First-principles data

Y₂Au₂Sn [P4₂/mnm] by r2SCAN => DOS at the Fermi level (SOC included) 0.34 per eV per atom
Pu2NiSb4 [P-4m2] by r2SCAN+rVV10 => DOS at the Fermi level (SOC included) 0.72 per eV per atom
Zr₃TaAl₂C₂ [P3m1] by r2SCAN => DOS at the Fermi level (SOC included) 0.36 per eV per atom, cohesive energy with SOC 6.53 eV/atom
CoRhZnSn [F4̄3m] by r2SCAN => DOS at the Fermi level (SOC included) 0.28 per eV per atom
La₂Au₃Ge [Pmm2] by r2SCAN => DOS at the Fermi level (SOC included) 0.49 per eV per atom
Au₈Sn [Immm] by r2SCAN => DOS at the Fermi level (SOC included) 0.33 per eV per atom
Pd₅AuGa₆ [Cmmm] by r2SCAN => DOS at the Fermi level (SOC included) 0.29 per eV per atom
NiPt2O6 [P-31m] by r2SCAN => DOS at the Fermi level (SOC included) 0.54 per eV per atom, cohesive energy with SOC 4.17 eV/atom
Y₂Rh₃Ir₂B₄ [Fmmm] by r2SCAN => DOS at the Fermi level (SOC included) 0.36 per eV per atom, cohesive energy with SOC 6.41 eV/atom
Ca₂PtGe [P2₁/m] by r2SCAN => DOS at the Fermi level (SOC included) 0.33 per eV per atom
Ca₅Pa₃N₈ [R3̄m] by r2SCAN => DOS at the Fermi level (SOC included) 0.51 per eV per atom
Y2MnIr3Ge4 [P-4m2] by r2SCAN => DOS at the Fermi level (SOC included) 0.52 per eV per atom
Nb₁₂RhAu₃ [Pmmm] by r2SCAN => DOS at the Fermi level (SOC included) 1.30 per eV per atom
HfZrPd₂Ag₂In₂ [P4̄m2] by r2SCAN => DOS at the Fermi level (SOC included) 0.37 per eV per atom
LiPt₃B [P6̄2m] by r2SCAN => DOS at the Fermi level (SOC included) 0.32 per eV per atom, cohesive energy with SOC 5.17 eV/atom
Y₂MgAu₃ [P3̄m1] by r2SCAN => DOS at the Fermi level (SOC included) 0.44 per eV per atom
ScPTe [Pnma] by r2SCAN => DOS at the Fermi level (SOC included) 0.06 per eV per atom
Hf₆CoAl₂ [P6̄2m] by r2SCAN => DOS at the Fermi level (SOC included) 0.97 per eV per atom, cohesive energy with SOC 5.67 eV/atom
CeIrAlH₂ [P6₃/mmc] by r2SCAN => DOS at the Fermi level (SOC included) 0.45 per eV per atom
Fe₃CoPt₆ [P2₁/m] by r2SCAN => DOS at the Fermi level (SOC included) 0.53 per eV per atom, cohesive energy with SOC 5.17 eV/atom
TiCrSb [Pnma] by r2SCAN => DOS at the Fermi level (SOC included) 0.28 per eV per atom
Sc₆Pt₅Ag [Immm] by r2SCAN => DOS at the Fermi level (SOC included) 0.61 per eV per atom
V4WMn3 [P4/mmm] by r2SCAN => DOS at the Fermi level (SOC included) 0.43 per eV per atom, cohesive energy with SOC 4.64 eV/atom
Zr₄SiTe₅ [C2/m] by r2SCAN+rVV10 => DOS at the Fermi level (SOC included) 0.45 per eV per atom